DFT results

[r2SCAN] Ru4SiV3 (R-3m): resistivity–mean free path product along the worst axis = 30.4 ×10⁻¹⁶ Ω m², transport spin polarization Pt = 39 %